{"formula": "orthorhombic Mo2RhB2", "sg": "Immm, #71", "xc": "r2SCAN meta-GGA", "intraband plasma frequency [eV]": 4.28, "square root of the mean-square Fermi velocity [×10⁵ m/s]": 4.46, "ρ0 × λ [×10⁻¹⁶ Ω m²]": 12.6, "min. plasma freq. [eV]": 3.55, "ħω_p (max) [eV]": 5.10, "ρ0λ along the best axis [×10⁻¹⁶ Ω m²]": 9.21}